{"formula": "ordered SnSe0.75S0.25", "sg": "Pm", "xc": "r²SCAN and r²SCAN+rVV10", "remark": "signs depend on the cell's orientation", "clamped-ion electro-optic coefficient r33 [pm/V]": 0.16, "clamped-ion electro-optic coefficient r11 [pm/V]": 0.06, "clamped-ion electro-optic coefficient r62 [pm/V]": 0.21, "clamped-ion electro-optic coefficient r13 [pm/V]": 0.00, "clamped-ion electro-optic coefficient r21 [pm/V]": 0.19, "clamped-ion electro-optic coefficient r31 [pm/V]": 0.06}
{"formula": "PtS2", "sg": "P63mc", "xc": "r²SCAN and r²SCAN+rVV10", "remark": "signs depend on the cell's orientation", "clamped-ion electro-optic coefficient r33 [pm/V]": 4.89, "clamped-ion electro-optic coefficient r51 [pm/V]": 1.55, "clamped-ion electro-optic coefficient r13 [pm/V]": 0.78}
{"formula": "Bi4MgO8", "sg": "P1", "xc": "r2SCAN", "remark": "signs depend on the cell's orientation", "clamped-ion electro-optic coefficient r33 [pm/V]": 2.09, "clamped-ion electro-optic coefficient r11 [pm/V]": -2.40, "clamped-ion electro-optic coefficient r23 [pm/V]": 1.49, "clamped-ion electro-optic coefficient r42 [pm/V]": 1.28, "clamped-ion electro-optic coefficient r22 [pm/V]": -3.37, "clamped-ion electro-optic coefficient r61 [pm/V]": -1.23}
{"formula": "As2CdSr2", "sg": "Cmc21", "xc": "r²SCAN and r²SCAN+rVV10", "remark": "signs depend on the cell's orientation", "clamped-ion electro-optic coefficient r33 [pm/V]": 1.26, "clamped-ion electro-optic coefficient r13 [pm/V]": -0.18, "clamped-ion electro-optic coefficient r42 [pm/V]": 0.17, "clamped-ion electro-optic coefficient r23 [pm/V]": 0.17, "clamped-ion electro-optic coefficient r51 [pm/V]": -0.19}